Calculated properties

triclinic C<sub>14</sub>H<sub>20</sub>CoN<sub>8</sub>O<sub>8</sub> (P-1) by r²SCAN+rVV10 -> unit cell volume 461.6 Å³, number of formula units Z 1